Calculated properties

| crystal | space group | method | remark | result |
|---|---|---|---|---|
| tetragonal RbKNpO₄ | I4mm | r²SCAN+U | - | formation energy -2.66 eV per atom |
| R3m MoS2(0001) on P63/mmc MoSe2(0001) | - | r²SCAN+rVV10 | - | work of separation (WoS) 0.38 J/m2; shortest nearest-neighbor distance across the interface 3.66 Å; interface dipole 0.14 eV |
| monoclinic BaIn₂(P₂O₇)₂ | C2/c | r2SCAN meta-GGA | - | effective mass mn* for electrons 15° away from the a axis 0.48 m_0; effective electron mass m*e (⊥ to that direction) 0.54 m_0 |
| amorphous Si–C (30 at.% Si and 70 at.% C, density 2.154 g/cm³) | - | r²SCAN+rVV10 | a learned potential made the glass; this method failed its lab check; its conductivities tend to be low | vibrational thermal conductivity at 600 K in the Allen–Feldman model 1.21 W/mK |
| monoclinic Ni₃P₂ | C2/m | r2SCAN meta-GGA | - | L* (CIELAB colour) 74; CIE a* 1; CIELAB b* (+ yellow, − blue) 5; CIELAB chroma 5 |
| Y2Rh12P7 | P-3 | r2SCAN meta-GGA | - | Y 4d orbital occupancy per atom 2.1; barycentre of the filled part of the Y 4d band referenced to the Fermi energy -3.50 eV; Rh 4d orbital occupancy per atom 8.2; barycentre of the filled part of the Rh 4d band referenced to the Fermi energy -3.29 eV; P 3p orbital occupancy per atom 3.4; barycentre of the filled part of the P 3p band referenced to the Fermi energy -5.54 eV |
| monoclinic AgZn₃Ga₄ | C2/m | r2SCAN meta-GGA | - | real part ε1 of the complex permittivity for 633 nm light -37; imaginary part of the dielectric constant at a wavelength of 633 nm 33 |
| tetragonal HfZrPd₂Au₂In₂ | P4̄m2 | r2SCAN meta-GGA | - | N(EF) with SOC 0.40 per eV per atom |